First-principles data

Compound; Symmetry; Case; Method; Remark; Result
Na3Sc2InSe6; C2/m; -; r²SCAN; -; E_f -1.6 eV/atom
La2YScSb4; P2/m; -; r²SCAN+rVV10; -; "modulus of rigidity 35.6 GPa; elastic modulus (E) 89.8 GPa; Poisson's ratio 0.26; ρ 6.02 g/cm^3; modulus of hydrostatic compression 62.2 GPa; elastic anisotropy index Aᵁ 1.3"
ordered Cd0.75Hg0.25Te; I-42m; Sb_Te, 1 out of 16; optPBE-vdW; doubtful: it includes the strain energy of another functional's geometry; ΔE_sub 1.3 eV
Sc3Cu2In; P4/mmm; -; r²SCAN; -; "lattice constant a 3.279 Å; lattice parameter c 10.47 Å; ρ 5.562 g/cm^3; ⟨d_NN⟩ 2.854 Å; average bond length from In to its 14 closest atoms 3.228 Å"
Nb4AuInC2; P-6m2; -; r²SCAN; -; "R(450 nm) 52 %; R(550 nm) 47 %; R(633 nm) 56 %; R(650 nm) 56 %"
KSnP; P63mc; (10-10) surface; r²SCAN; -; γ_surf 0.5 J m-2
Ta2RhIrGe2; Pm; -; HSE; -; calculated band gap 1.6 eV
LaCrAl5; P4/mmm; -; r²SCAN + spin-orbit coupling; -; "magnetocrystalline anisotropy energy per unit volume 0.20 MJ/m³; magnetic anisotropy ΔE 0.17 meV per magnetic atom"